crystal; symmetry; functional; result
rocksalt mercury oxide; #225; r2SCAN+D3(BJ); conventional cell volume (8 atoms) 114.6 Å³
MnPtCoSn; F-43m; DFT (PBEsol); conventional cell volume (16 atoms) 235.8 Å³
brookite (titania); -; DFT (PBEsol); "conventional cell volume 255.7 Å³; number of atoms in the cell 24"
GaB5N4P2; #38; PBE+D3(BJ); "conventional cell volume 287.9 Å³; number of atoms in the cell 24; volume per atom 12.00 Å³"
Ti6FeAl2 intermetallic; #189; DFT (r2SCAN); "conventional cell volume 145.0 Å³; number of atoms in the cell 9; volume per atom 16.11 Å³"
perovskite sodium trifluorozincate; -; r2SCAN+rVV10; "conventional cell volume 227.6 Å³; number of formula units Z 4"
Ti3Mo2Al; P4/mmm; r2SCAN+SOC; "conventional cell volume (Z = 1) 95.99 Å³; volume per atom 16.00 Å³"
TiNb3; Fm-3m; DFT (r2SCAN); "conventional cell volume 283.8 Å³; number of atoms in the cell 16; volume per atom 17.74 Å³"
BaSrSnBiO6; F-43m; DFT (PBEsol); "conventional cell volume 600.7 Å³; number of atoms in the cell 40; volume per atom 15.02 Å³"
titanium phosphide (Ti5P3); #62; DFT (r2SCAN); conventional cell volume (Z = 4) 469.1 Å³
NbOBrCl; C2; vdW-DF-cx; conventional cell volume (Z = 4) 346.1 Å³
Sc5MgBi3 intermetallic; #193; DFT (r2SCAN); "conventional cell volume 426.2 Å³; number of formula units Z 2"